First-principles data

When Gd1 O8 Rb1 Se2 in No. 12 is calculated with r²SCAN, the absolute value of the nuclear quadrupole coupling constant of gadolinium is 202 MHz, the maximum gadolinium nuclear quadrupole resonance (NQR) frequency is 103 MHz, the principal EFG component Vzz at the Se site is -5.92 ×10²¹ V/m² and the EFG asymmetry (Se) is 0.21. When an ultrathin sheet of Hf1 S3 Se1 Zr1 in No. 12 (layer count 3) is calculated with HSE06+D3, the cleaving energy is 0.3 J m⁻². When Au1 Ba1 Pd2 in No. 166 is calculated with r²SCAN, the ratio of absorption cross-section to particle volume for a small sphere suspended in water at wavelengths of 400 to 700 nm is 23 μm²/μm³ and the ratio of absorption cross-section to particle volume for a small sphere suspended in water at wavelengths of 700 to 1350 nm is 5.3 μm²/μm³. When Hf1 P1 Rh1 in No. 11 is calculated with r²SCAN, the Hf 5d partial density of states at the Fermi level per eV per Hf atom is 0.38, the Rh 4d partial density of states at the Fermi level per eV per Rh atom is 0.23 and the P 3p partial density of states at the Fermi level per eV per P atom is 0.071. When Br2 Mo2 S1 in No. 63 is calculated with phonons at Γ and the response to a field (r2SCAN+rVV10), the AMSET input static dielectric constant ε0 is 9.1 and the effective polar optical phonon energy ħω_po is 29 meV. We ran HISS on Ag4 Pt5 Rh1 in No. 123 and found that its density of states N(E) averaged over approximately EF ± 0.2 eV is 0.362 states/eV per atom. We ran r²SCAN on P1 Pd4 Sb3 Sr2 in No. 115 and found that its P 3p orbital occupancy per atom is 3.8 and its phosphorus 3p band centre (filled states only, Fermi level at zero) is -3.34 eV. We ran HSE06 on Al3 Co1 Ni1 Ru1 in No. 99 (biaxially strained by -1% in the (110) plane) and found that its calculated energy gap is 0.0 eV. When Ir4 Li1 Mg1 Sn4 in No. 25 (biaxially strained by -0.75% in the (001) plane) is calculated with PBEsol (remark: doubtful), the ΔE vs. the undeformed cell is 1.130 meV atom⁻¹. When Nb1 Sn1 Ti1 Zn1 in No. 47 is calculated with r²SCAN, the reflectance at 450 nm is 46 %, the reflectance at 550 nm is 48 %, the reflectance at 633 nm is 50 % and the reflectance at 650 nm is 51 %. We ran r2SCAN+U shifted to the HSE06 gap on Ag1 Cl6 Mn1 V1 in No. 163 and found that its RI at 589 nm (polarization ⊥ c) is 2.03 and its refractive index along the c axis at 589 nm is 2.00. We ran HSE06 on C1 N1 Nb1 Zr1 in No. 123 and found that its density of states N(E) averaged over approximately EF ± 0.2 eV is 0.300 states/eV per atom and its mean carrier speed at the Fermi energy is 9.523 10⁵ m/s. We ran HSE06 on Ag1 Ho1 Se2 in No. 109 (remark: 4f levels left out) and found that its calculated energy gap is 1.4 eV. We ran HSE06 + SOC on a Zn0.125Cd0.875S/MgS0.5625Se0.3125Te0.125 heterostructure, (001) orientation, at the in-plane lattice constant of Cd0.5625Mg0.4375S and found that its electron barrier from Zn0.125Cd0.875S into MgS0.5625Se0.3125Te0.125 is 1.205 eV, its hole barrier from Zn0.125Cd0.875S into MgS0.5625Se0.3125Te0.125 is -0.100 eV, its calculated bandgap of Zn0.125Cd0.875S is 2.189 eV and its calculated bandgap of MgS0.5625Se0.3125Te0.125 is 3.293 eV. When CaRuRhSi2 in I-4m2 is calculated with r²SCAN, the DOS at the Fermi level is 0.47 per eV per atom. We ran r²SCAN on Na1 O4 Pd1 Sn1 in No. 74 and found that its atomic volume is 13 Å³ per atom. When the Mg(10-10)/TaAs2(20-1) interface is calculated with r2SCAN+rVV10, the separation work is 1.91 J m⁻², the minimum atom–atom distance between film and substrate is 2.52 Å and the contact potential difference Φ(Mg) − Φ(TaAs2) is -1.55 eV. We ran r²SCAN on Sb substituting for Ge at the interface between GeO2 and the Ge(111) substrate (2D concentration of 1.79×10¹⁴ atoms per cm²) (remark: another sort of site lies lower; energies inside the oxide are probably several eV too high; an idealized interface; this method failed its lab check) and found that its relative energy (Ge site in bulk-like GeO2 vs. main interface site) is 1.07 eV and its relative energy (O site in bulk-like GeO2 vs. main interface site) is 0.33 eV. We ran r²SCAN on Ba1 Ca1 Sn2 Zn2 in No. 164 and found that its shear modulus μ is 32.0 GPa, its elastic modulus (E) is 76.3 GPa, its Poisson coefficient is 0.19, its ρ is 5.41 g/cm3, its bulk modulus under hydrostatic loading is 37.4 GPa and its elastic anisotropy index Aᵁ is 1.1. When As3 H5 O10 in No. 2 is calculated with HSE06, the calculated minimum vertical gap between the valence and conduction bands is 5.57 eV and the calculated E_gap with SO coupling is 5.54 eV. When Sb2 Sc1 V2 Zr1 in No. 107 is calculated with r²SCAN, the principal EFG component Vzz at the Sc site is -1.86 ×10²¹ V/m², the EFG asymmetry (Sc) is 0.00, the absolute value of the nuclear quadrupole coupling constant of scandium is 9.90 MHz, the maximum scandium nuclear quadrupole resonance (NQR) frequency is 2.12 MHz, the principal EFG component Vzz at the Zr site is -4.99 ×10²¹ V/m² and the EFG asymmetry (Zr) is 0.00. When conduction electrons in B1 BaS is calculated with r2SCAN + SOC, the S at carrier concentration 1e+18 cm⁻³ and T = 900 K is -646 μV/K, the S at carrier concentration 1e+19 cm⁻³ and T = 900 K is -448 μV/K, the S at carrier concentration 1e+20 cm⁻³ and T = 900 K is -255 μV/K and the S at carrier concentration 1e+21 cm⁻³ and T = 900 K is -94 μV/K. When hole-type charge carriers in O3 Pb1 Zr1 in No. 14 is calculated with r2SCAN + SOC, the S at carrier concentration 1e+18 cm⁻³ and T = 300 K is 734 μV/K, the S at carrier concentration 1e+19 cm⁻³ and T = 300 K is 536 μV/K, the S at carrier concentration 1e+20 cm⁻³ and T = 300 K is 338 μV/K and the S at carrier concentration 1e+21 cm⁻³ and T = 300 K is 148 μV/K. When LiYSe2 in R-3m is calculated with r2SCAN shifted to the HSE06 gap, the RI at 589 nm (polarization ⊥ c) is 2.64 and the refractive index along the c axis at 589 nm is 2.51.